Cu6Pd6La [Immm] was studied in r²SCAN, where its spectral reflectance R(λ) at 450 nm equals 52 %, its spectral reflectance R(λ) at 550 nm equals 54 %, its spectral reflectance R(λ) at 633 nm equals 58 % and its spectral reflectance R(λ) at 650 nm equals 59 %.
Within r²SCAN, Y2CoRuSi2 [P-4m2] is found to have a spectral reflectance R(λ) at 450 nm of 45 %, a spectral reflectance R(λ) at 550 nm of 46 %, a spectral reflectance R(λ) at 633 nm of 46 % and a spectral reflectance R(λ) at 650 nm of 47 %.
Within r²SCAN, MgCo2B6 [Immm] is found to have a spectral reflectance R(λ) at 450 nm of 38 %, a spectral reflectance R(λ) at 550 nm of 45 %, a spectral reflectance R(λ) at 633 nm of 53 % and a spectral reflectance R(λ) at 650 nm of 54 %.
BiScTaO6 [P42nm] was studied in r²SCAN, where its spectral reflectance R(λ) at 450 nm equals 14 %, its spectral reflectance R(λ) at 550 nm equals 19 %, its spectral reflectance R(λ) at 633 nm equals 22 % and its spectral reflectance R(λ) at 650 nm equals 22 %.